Ni4CuSi in No. 12 / DFT-r2SCAN / unit-cell volume (Z = 2) 127.8 Å³
AgRhO2 in P63/mmc / DFT-PBEsol / volume of the unit cell (8 atoms) 99.94 Å³
Mn3Cr(PO4)4 in No. 6 / r2SCAN+U / unit cell volume 269.8 Å³ / number of formula units Z 1 / volume per atom 11.24 Å³
Al4As3Sb in P-4m2 / DFT-r2SCAN / unit cell volume 195.4 Å³ / number of formula units Z 1
Mn2Fe in C2/c / MEAM (force field) / unit cell volume (12 atoms) 146.4 Å³
chalcopyrite CuAlSe2 in No. 122 / RPBE / unit cell volume (16 atoms) 380.2 Å³
Zn4SSeTe2 in No. 6 / PBE+D3(BJ) / cell volume V 198.1 Å³ / number of formula units Z 1
Li2SrCaMgSiN4 in No. 11 / HSEsol / cell volume V (20 atoms) 235.8 Å³ / volume per atom 11.79 Å³
B3Sb2As in No. 44 / PET-OMat-S (machine-learned potential) / volume of the conventional unit cell 202.0 Å³ / number of formula units Z 2
Ta2CN in No. 47 / DFT-PBE / unit cell volume 176.8 Å³ / number of formula units Z 4
HgWO4 in C2/c / r2SCAN+rVV10 / unit cell volume (24 atoms) 319.9 Å³ / volume per atom 13.33 Å³
Ni3Sn-type MoRh3 / SevenNet-0 (machine-learned potential) / cell volume V 115.8 Å³ / number of formula units Z 2